Compound, Symmetry, System, Functional, Remark, Result
ordered LiMg0.5Zn0.5Sb, "P-4m2, no. 115", -, HSE, -, ΔE_f -0.56 eV/atom
Au2CaY, "Amm2, no. 38", -, r²SCAN, -, computed band-gap energy (incl. SOC) 0.00 eV
BaPdZrSe3, P21/m, -, r2SCAN+rVV10, -, occupied Se 4p band center relative to the Fermi level -3.51 eV
Ta4CN3, Pm-3m, -, r²SCAN, -, "root-mean-square band velocity at E_F 9.87 10⁵ m/s; Drude plasma frequency for E ∥ a 9.66 eV; ħω_p,b 9.66 eV; ω_p,c 9.66 eV"
Mn3MoNbP5, "Pmn2_1, no. 31", -, r2SCAN+rVV10, the magnetic order is undecided, site magnetic moment (max.) 2.85 Bohr magnetons; μ_0M_s 0.00 T; Fermi-level spin polarization magnitude 0.00 %; energy of the lowest non-ferromagnetic order relative to the ferromagnetic state -54 meV per magnetic atom
La2PtRhZn4, "Amm2, no. 38", -, r²SCAN, -, average partial charge on lanthanum by Bader partitioning 1.44 e; average partial charge on rhodium by Bader partitioning -1.12 e; average partial charge on platinum by Bader partitioning -1.39 e; average partial charge on zinc by Bader partitioning -0.09 e
caesium tribromide, "R-3m, no. 166", "point defect Se(Br) (2-fold site), site fraction 1/24", PBE0-1/3, doubtful, computed largest E_g near the Fermi energy 2.684 eV; computed energy of the lowest unoccupied state relative to the highest occupied state 2.684 eV
MgMoN2, P63/mmc, +1% biaxial strain in the (0001) plane, optB88-vdW, -, total energy per atom referenced to zero strain 3.935 meV per atom; average in-plane stress (tensile positive) 6.231 GPa
GePtSc, "Pnma, no. 62", -, r2SCAN-L, doubtful: it includes the strain energy of another functional's geometry, ΔE_f -1.04 eV/atom
FOP, "Pna2_1, no. 33", -, r2SCAN+rVV10, -, fluorine electric field gradient (V_zz) 16.4 ×10²¹ V/m²; (V_xx − V_yy)/V_zz at the F site 0.11
OTa6, "C2/m, no. 12", under 3 GPa, HSE, -, average volume per atom 16.1 A^3/atom
P-4m2 Si3Ge (210) [diamond structure (310)] covered by C2/m MgMoO4 (110), -, -, r2SCAN+rVV10 with HSE06 band edges, -, valence band offset of MgMoO4 with respect to Si3Ge -3.67 eV; conduction band offset of MgMoO4 with respect to Si3Ge 0.62 eV
Ge2In2NY2, "I4/mmm, no. 139", -, LDA, -, DOS within ~0.2 eV of E_F 0.377 states/eV per atom
Ag2Se3Si, "P2_1/c, no. 14", -, "r2SCAN, quasi-harmonic to first order", -, mean linear thermal expansion coefficient at 300 K from r2SCAN 16.5 ×10⁻⁶ K⁻¹; average Grüneisen parameter at 300 K (r2SCAN) 1.09; r2SCAN thermal pressure coefficient at 300 K 1.72 MPa/K; linear thermal expansion coefficient along the a axis at 300 K (r2SCAN) 17.2 ×10⁻⁶ K⁻¹; axial thermal expansivity along b at T = 300 K from r²SCAN 8.9 ×10⁻⁶ K⁻¹; thermal expansion coefficient along the c axis at 300 K calculated with r2SCAN 22.8 ×10⁻⁶ K⁻¹
Co2Hf3Rh, "P4/mmm, no. 123", -, r²SCAN, -, average partial charge on hafnium by Bader partitioning 1.44 e; average partial charge on cobalt by Bader partitioning -1.33 e; average partial charge on rhodium by Bader partitioning -1.66 e
FeAs4, C2/c, -, r²SCAN, -, ΔE_f -0.06 eV/atom
In5IrPu, "P4/mmm, no. 123", -, r²SCAN, -, average volume per atom 23.2 A^3/atom
AsLa4Se3, "Pm-3m, no. 221", -, r2SCAN+rVV10, -, arsenic electric field gradient (V_zz) 0.00 ×10²¹ V/m²; selenium electric field gradient (V_zz) 1.02 ×10²¹ V/m²; (V_xx − V_yy)/V_zz at the Se site 0.00
Pb2ZrO4, I4/mmm, -, vdW-DF, doubtful, harmonic average of the effective mass of holes over crystal directions 0.560 m₀
C6H12CuN2O8, "Fdd2, no. 43", -, r2SCAN+rVV10, -, shear modulus 12.8 GPa; E 33.3 GPa; Poisson ratio 0.30; density 2.04 g/cc; bulk modulus (K) 26.5 GPa; universal elastic anisotropy (A_U) 0.99
chalcopyrite silver gallium disulfide, -, point defect Mg(Ga), r2SCAN with HSE06 band edges, further charges may be stable, (0/−1) CTL above the VBM 0.42 eV; (0/−1) CTL below the CBM 1.82 eV
scandium sesquitelluride, "P-31c, no. 163", -, r2SCAN+rVV10, -, average second-order on-site IFC of Sc atoms 100 N/m; average second-order on-site IFC of Te atoms 91 N/m
ilmenite O3SnTi, -, "two-dimensional (2D) nanosheet, 1 ML", r2SCAN+rVV10, -, cleavage energy E_cl 0.25 J m⁻²
Cu4GaY, "Cmmm, no. 65", -, r²SCAN, -, shear modulus 53 GPa; E 140 GPa
BaGe2LaRu2, "P4mm, no. 99", -, BEEF-vdW, -, ΔE_f -0.54 eV/atom
La4RhPtTe2, P2/m, -, r2SCAN+rVV10, -, intensity reflection coefficient at 450 nm 40 %; intensity reflection coefficient at 550 nm 33 %; intensity reflection coefficient at 633 nm 27 %; intensity reflection coefficient at 650 nm 26 %
RbTlUBr6, P-31c, -, HSE, -, computed E_gap 2.96 eV
Ba5Ir2O9, "P321, no. 150", -, r²SCAN, -, static dielectric constant κ 18.4
Na2GeTeO6, P-31c, -, r²SCAN, -, most intense Raman peak 702 cm-1; Raman peak area percent (strongest line) 80; scattering efficiency of the most intense Raman band 280 ×10⁻⁹ per cm per sr; total Raman scattering efficiency 350 ×10⁻⁹ per cm per sr; average high-frequency dielectric constant ε_∞ 3.08
Cs2GeLi2S4, "P-1, no. 2", -, r2SCAN+rVV10, -, band center ε_3p − E_VBM of occupied S states -1.37 eV
BaV12S16, Cm, -, r2SCAN shifted to the HSE06 gap, -, long-wavelength limit of the optical refractive index n_∞ 3.26; electronic contribution to the dielectric constant 10.6; RI at 589 nm 3.81; zero-frequency electronic birefringence Δn(0) 0.339; birefringence Δn at 589 nm 0.419; direct-transition absorption onset at α = 1 × 10⁴ cm⁻¹ 1.38 eV
Ag5Ba2Zn5, "Pmmm, no. 47", -, r²SCAN, -, number of 5p electrons per barium atom in filled states 6.0; occupied Ba 5p band center relative to the Fermi level -13.74 eV; number of 4d electrons per silver atom in filled states 9.9; occupied Ag 4d band center relative to the Fermi level -5.07 eV; number of 3d electrons per zinc atom in filled states 10; occupied Zn 3d band center relative to the Fermi level -7.47 eV